First-principles data

formula	space group	functional	unit cell volume (Z = 1) [Å³]
B2AsSb	P-4m2	DFT-r2SCAN	63.52